Computed values

Compound  Space group  Theory  Result
MgLa<sub>2</sub>TiO<sub>6</sub>  P2<sub>1</sub>/c, no. 14  SevenNet-l3i5 (machine-learned potential)  volume of the conventional unit cell 250.4 Å³; number of atoms in the cell 20
AlIr<sub>2</sub>V<sub>3</sub>O<sub>12</sub>  Imm2, no. 44  r2SCAN+U  volume of the conventional unit cell 1699 Å³; number of formula units Z 8
Rh  Fm-3m  PW91  volume of the conventional unit cell 56.77 Å³; number of atoms in the cell 4
XeBr2  I4/mmm  rVV10  volume of the conventional unit cell (Z = 2) 260.3 Å³